Calculated properties

VBi12O20 (I23) / r²SCAN+U / n(O 2p) per atom summed over filled states 4.8 / centroid of the occupied O 2p PDOS (E_F = 0) -5.39 eV